DFT results

Ag3CsK2P2 (space group #166)
functional: r2SCAN+rVV10
in-plane electron effective mass m*ab: 0.25 m₀
c-axis electron effective mass: 0.50 m₀

Mo2S6W (space group #8), 2D sheet, 1-layer
functional: r2SCAN+D3(BJ)
cleavage energy Ecl: 0.45 J/m^2

BiCuO2SSr (space group #129)
functional: optB86b-vdW
calculated bandgap energy: 0.00 eV

haydeeite (Cl2Cu3H6MgO6)
functional: r2SCAN+D3
longitudinal acoustic velocity (vL): 5.15 km/s
transverse elastic wave velocity: 2.93 km/s
Debye temperature (ΘD): 436 K

CrCsS2 (space group #71), moments aligned ferromagnetically
functional: r2SCAN meta-GGA
magnetization M: 0.75 μB/atom

O4SnTi (space group #109), missing O atom, 8b position, fractional coordinates 0, 0.2, 0.24
functional: r2SCAN with HSE06 band edges
remark: further charges may be stable
(2+/0) defect level above the top of the valence band: 2.63 eV
(2+/0) defect level below the bottom of the conduction band: 0.81 eV

Ge2MoSi4Ta2 (space group #5)
functional: PBEsol+DMFT
largest local d moment surviving at long times in the paramagnet: 0.096 Bohr magnetons
largest unscreened (instantaneous) d-shell local moment: 1.722 Bohr magnetons
quasiparticle mass enhancement 1/Z: 1.028

Pd5Sc2Ti (space group #55)
functional: r2SCAN meta-GGA
Sc 3d projected DOS at the Fermi level (states/eV per Sc atom): 0.46
Ti 3d projected DOS at the Fermi level (states/eV per Ti atom): 1.79
Pd 4d projected DOS at the Fermi level (states/eV per Pd atom): 0.23

NaNpSSe (space group #160)
functional: r2SCAN+rVV10 shifted to the HSE06 gap
refractive index in the long-wavelength limit: 2.59
high-frequency relative permittivity: 6.70
refractive index n (λ = 589 nm): 2.55
long-wavelength Δn: 0.610
birefringence Δn at 589 nm: 1.604
lowest photon energy with direct absorption coefficient α_dir ≥ 1 μm⁻¹: 1.63 eV

Ge2Pt3Sr (space group #191)
functional: r2SCAN meta-GGA
Pt 5d orbital occupancy per atom: 9.0
occupied Pt 5d band centre relative to EF: -3.91 eV
Ge 4s orbital occupancy per atom: 1.5
occupied Ge 4s band centre relative to EF: -9.71 eV
Ge 4p orbital occupancy per atom: 2.9
occupied Ge 4p band centre relative to EF: -4.54 eV

InMgPd (space group #107)
functional: r2SCAN meta-GGA
L*: 79
CIELAB red-green coordinate a*: 3
CIELAB b*: -1
chroma in the CIE L*a*b* colour space: 3

Pu3O8 (space group Cmcm)
functional: r2SCAN shifted to the HSE06 gap
refractive index in the long-wavelength limit: 2.69
high-frequency relative permittivity: 7.24
refractive index n (λ = 589 nm): 3.05
long-wavelength Δn: 0.726
birefringence Δn at 589 nm: 1.582
lowest photon energy with direct absorption coefficient α_dir ≥ 1 μm⁻¹: 1.52 eV

Ag5BS4 (space group #59)
functional: r2SCAN meta-GGA
mean atoms-in-molecules (AIM) charge on Ag: 0.38 e
mean atoms-in-molecules (AIM) charge on B: 1.62 e
mean atoms-in-molecules (AIM) charge on S: -0.88 e

PScSeZr (space group #160), (11-20) facet, 7.3 Å slab
functional: r2SCAN meta-GGA
surface energy: 1.37 J/m^2

BiIrO6Sn (space group #163)
functional: r2SCAN meta-GGA
shear modulus: 56.7 GPa
E: 149 GPa
Poisson's ratio (μ): 0.32
theoretical density: 8.51 g/cc
bulk modulus of elasticity: 126 GPa
AU: 0.87

Mn3Ni0.5Cu0.5N (space group #221), configurationally random alloy
functional: r2SCAN meta-GGA
mixing enthalpy: -7.6 meV atom⁻¹
regular solution parameter Ω: -0.152 eV per shared site
net spin magnetization: 0.00 μB/atom
theoretical density: 6.71 g/cc
deviation from Vegard's law, (V − V_Vegard)/V_Vegard: -0.5 %

Hg5SeTe4 (space group #160), mobile electrons
functional: HSE06 with spin–orbit coupling
Seebeck coefficient at 300 K and a carrier concentration of 1e+18 cm⁻³: -50 μV/K
Seebeck coefficient at 300 K and a carrier concentration of 1e+19 cm⁻³: -97 μV/K
Seebeck coefficient at 300 K and a carrier concentration of 1e+20 cm⁻³: -22 μV/K

CuGaTa (space group #38)
functional: r2SCAN meta-GGA
closest Cu–Cu contact distance: 2.37 angstrom
shortest Cu–Ga distance: 2.41 angstrom
shortest Ta–Cu distance: 2.84 angstrom
shortest Ta–Ga distance: 2.84 angstrom

Ru3Ti (space group #221)
functional: HSE06 hybrid DFT
frequency of the lowest Γ-point optical mode (negative values denote imaginary frequencies): 107.8 cm⁻¹

FNPa (space group #166)
functional: r2SCAN shifted to the HSE06 gap
refractive index in the long-wavelength limit: 4.56
high-frequency relative permittivity: 20.8
refractive index n (λ = 589 nm): 1.37
long-wavelength Δn: 1.570
birefringence Δn at 589 nm: 0.640
lowest photon energy with direct absorption coefficient α_dir ≥ 1 μm⁻¹: 0.65 eV

C6Cs2N9Na (space group #176)
functional: HSE06 hybrid DFT
calculated min. direct gap: 5.75 eV
calculated Eg^SOC: 5.73 eV

MnNiPd2 (space group #139)
functional: r2SCAN with spin–orbit coupling
orbital magnetic moment of nickel with spins along [110]: 0.099 Bohr magnetons
Ni orbital moment for magnetization along the c axis: 0.083 Bohr magnetons

AgPd8Zn2 (space group #12)
functional: r2SCAN meta-GGA
R(450 nm): 56 %
R(550 nm): 62 %
R(633 nm): 65 %
R(650 nm): 65 %

Br2CdH2O2Yb (space group #156)
functional: r2SCAN+rVV10
imaginary part of the interband dielectric function at 0.5 eV: 8.1
imaginary part of the interband dielectric function at 0.75 eV: 2.2
imaginary part of the interband dielectric function at 1 eV: 1.1
imaginary part of the interband dielectric function at 1.25 eV: 0.77
imaginary part of the interband dielectric function at 1.5 eV: 0.60
imaginary part of the interband dielectric function at 2 eV: 0.83

CrCu2S8Ti3 (space group #166)
functional: r2SCAN meta-GGA
bulk modulus B: 97 GPa

LiHgGaS3 (space group Cc)
functional: HSE06 hybrid DFT
volume: 21.9 Å3/atom

Ba3Mg2Cu2Sb4 (space group P-3m1), electrons
functional: HSE06 with spin–orbit coupling
highest power factor normalised by the relaxation time at 300 K: 19 ×10¹⁰ W/(m K² s)
highest power factor normalised by the relaxation time at 600 K: 48 ×10¹⁰ W/(m K² s)
highest power factor normalised by the relaxation time at 900 K: 74 ×10¹⁰ W/(m K² s)

2H-NbTe2
functional: r2SCAN+rVV10
reflectance trough wavelength: 480 nm
reflectance at the dip minimum: 34 %

MgN6Zr5 (space group #12)
functional: r2SCAN meta-GGA
stiffness coefficient c46: 22.2 GPa

Cu2MgSe3SiTe (space group #8), electron trapped by its own lattice distortion
functional: r2SCAN meta-GGA
remark: no self-trapped carrier was found
trapping energy: 0.00 eV

Ag6Cu3Si2Zn2 (space group #217)
functional: r2SCAN meta-GGA
volume: 15.0 Å3/atom

NbSe2 (space group #194), [1-100] axis strained uniaxially by -1.5%
functional: rev-vdW-DF2
DOS within ~0.4 eV of EF: 0.610 states/eV per atom
strain-induced change in total energy: 2.098 meV atom⁻¹
uniaxial stress σ (positive in tension): -2.061 GPa